Calculated properties

rutile stannic oxide / GGA-PBE / unit cell volume 75.71 Å³ / number of atoms in the cell 6 / volume per atom 12.62 Å³
monoclinic intermetallic Sc2Rh4ZnIn in C2/m / GGA-PBEsol / unit cell volume (16 atoms) 244.8 Å³
rhombohedral yttrium gallium indium nitride (Y2GaInN4) in R-3m / GGA-PBEsol / unit cell volume (hexagonal axes) 302.3 Å³ / number of atoms in the cell 24
orthorhombic zirconium tantalum germanide (ZrTaGe2) in Pmm2 / PW91 / unit cell volume (4 atoms) 73.14 Å³
hexagonal Co3Ge2Hf3Si in P-6 / MACE-MPA-0 (machine-learned potential) / unit cell volume 135.3 Å³ / number of formula units Z 1
cubic intermetallic NiZn4 in Im-3m / r²SCAN / unit cell volume (10 atoms) 162.7 Å³
cubic intermetallic RhZn in Pm-3m / r²SCAN / unit cell volume (Z = 1) 26.60 Å³
hexagonal sodium zinc niobium oxide (Na2ZnNbO4) in P-6m2 / SevenNet-l3i5 (machine-learned potential) / unit cell volume (8 atoms) 114.9 Å³ / volume per atom 14.37 Å³